DFT results

K3SbBr6 (space group P21/c) was studied in r²SCAN+rVV10, where its nearest neighbours (Sb–Br) equals 2.81 Å and its nearest neighbours (K–Br) equals 3.18 Å.
Sr4GeAs4 (space group P42/nmc) was studied in r²SCAN+rVV10, where its bulk over shear modulus equals 1.65, its longitudinal sound speed equals 4.29 km/s, its transverse sound speed equals 2.48 km/s, its mean sound speed equals 2.76 km/s, its Debye temperature equals 267 K and its minimum lattice thermal conductivity equals 0.55 W/(m K).
Within r²SCAN, SrYRh2 (space group P4/mmm) is found to have a states at the Fermi level of 0.41 per eV per atom.
PtAg6Au8 (space group R-3) was studied in r²SCAN, where its electrons per atom (filled shells, Pt 5d) equals 9.3, its band centre from the Fermi level (filled shells, Pt 5d) equals -2.45 eV, its electrons per atom (filled shells, Ag 4d) equals 9.9, its band centre from the Fermi level (filled shells, Ag 4d) equals -4.48 eV, its electrons per atom (filled shells, Au 5d) equals 9.8 and its band centre from the Fermi level (filled shells, Au 5d) equals -4.23 eV.
P4/mmm TiAl(110) on C2/m As2Te3(100) was studied in r²SCAN+rVV10 (remark: this method failed a lab check: work of separation), where its work of separation equals 2.04 J/m².
Mo2S3 (space group P21/m) was studied in r²SCAN, where its plasma frequency equals 2.84 eV, its rms Fermi velocity equals 4.01 ×10⁵ m/s, its resistivity times mean free path equals 26.6 ×10⁻¹⁶ Ω m², its lowest plasma frequency equals 0.96 eV, its highest plasma frequency equals 4.64 eV and its resistivity times mean free path along best axis equals 10.4 ×10⁻¹⁶ Ω m².
ZnAlPS (space group R3m) was studied in HSE06, where its calculated band gap equals 3.0 eV.
Silicon on the gallium site in Cu3GaAl2Se6 (space group C2) was studied in r²SCAN with HSE06 band edges (remark: further charges may be stable), where its zero phonon line (hole capture at charge -1) equals 1.62 eV, its relaxation energy (hole capture at charge -1) equals 0.62 eV, its emission peak if radiative (hole capture at charge -1) equals 1.01 eV and its emission width at 300 K (hole capture at charge -1) equals 0.42 eV.
Within r²SCAN + spin-orbit coupling, holes in C6H4CdN4S2 (space group P21/m) is found to have a highest power factor over relaxation time (300 K) of 13 ×10¹⁰ W/(m K² s), a highest power factor over relaxation time (600 K) of 18 ×10¹⁰ W/(m K² s) and a highest power factor over relaxation time (900 K) of 19 ×10¹⁰ W/(m K² s).
Ca2ZrTaO6 (space group Fm-3m) was studied in PBEsol (remark: without LO-TO splitting), where its highest zone-center phonon equals 860 cm-1.
Au7Cu (space group Fm-3m) was studied in PET-OMat-S (machine-learned potential), where its lowest optical phonon at the zone centre (negative if imaginary) equals 32.01 cm⁻¹.
Within r²SCAN, ZrTiCN (space group R3m) is found to have an elastic constant (C11) of 496 GPa, an elastic constant (C12) of 131 GPa, an elastic constant (C13) of 140 GPa, an elastic constant (C33) of 492 GPa, an elastic constant (C44) of 188 GPa and an elastic constant (C14) of 1.3 GPa.
BaAlCu2 (space group R3m) (on the lattice of BaMgCu2) was studied in HSE06, where its density of states within about 0.2 eV of the Fermi level equals 0.556 states/eV per atom and its mean Fermi velocity equals 5.564 10⁵ m/s.
Within r²SCAN, of the electrons alone, at long wavelengths, K3TaSeS3 (space group R3m) is found to have a birefringence of 0.004 and a refractive index of 1.949.
Within HSE06, wadeite-type Rb2ZrSi3O9 is found to have a calculated band gap of 6.7 eV.
RbLi2VS4 (space group Ama2) was studied in r²SCAN+rVV10 shifted to the HSE06 gap, where its refractive index at 589 nm (along a) equals 2.31, its refractive index at 589 nm (along b) equals 2.32 and its refractive index at 589 nm (along c) equals 2.39.
SbP5 (space group Cm) was studied in r²SCAN+D3(BJ) (remark: without LO-TO splitting), where its highest zone-center phonon equals 459 cm-1.
Within r²SCAN+rVV10, BaRhPdBi2 (space group P21/m) is found to have a formation energy of -0.6 eV/atom.
PtIn6Ga2O8 (space group Fm-3m) was studied in r²SCAN, where its electrons per atom (filled shells, Pt 5d) equals 8.9, its band centre from the valence band top (filled shells, Pt 5d) equals -2.62 eV, its electrons per atom (filled shells, In 5s) equals 0.9, its band centre from the valence band top (filled shells, In 5s) equals -4.18 eV, its electrons per atom (filled shells, In 5p) equals 1.1 and its band centre from the valence band top (filled shells, In 5p) equals -2.99 eV.
Ba3Ru2O7 (space group I4/mmm) was studied in r²SCAN, where its permittivity at 633 nm (ε1) equals 3.9 and its permittivity at 633 nm (ε2) equals 0.45.
Ca2Zr7O16 (01-12) (space group R-3) (outermost layer O, subsurface O, O, Zr and Ca) was studied in r²SCAN, where its surface energy equals 1.6 J/m2.
CuScS2 (space group C2/m) was studied in r²SCAN, where its mean Bader basin volume (Cu) equals 12.9 Å³, its mean Bader basin volume (Sc) equals 10.0 Å³ and its mean Bader basin volume (S) equals 24.8 Å³.
An yttrium antisite on the strontium site in double perovskite Sr2YSbO6 was studied in r²SCAN with HSE06 band edges, where its unpaired electrons (charge +1) equals 0.00, its unpaired electrons (charge 0) equals 1 and its unpaired electrons (charge -1) equals 0.00.
Within r²SCAN+rVV10 with HSE06 band edges, Li on Sr's site in rock-salt SrTe (space group Fm-3m) (in the growth that favours it most) (remark: further charges may be stable) is found to have a formation energy with Fermi level in mid gap of 0.39 eV.